DFT results

| Formula | Method | Hole deformation potential Ξ_h [eV] |
|---|---|---|
| M'-type YTaO4 | strained cells' levels (r2SCAN, without spin-orbit coupling) | 0.9 |